DFT results

Mg5Cd (Amm2)
functional: HSEsol
unit cell volume (12 atoms): 261.8 Å³

HgCN₅H₂ (No. 14)
functional: r2SCAN+rVV10
unit cell volume: 423.4 Å³
number of atoms in the cell: 36
volume per atom: 11.76 Å³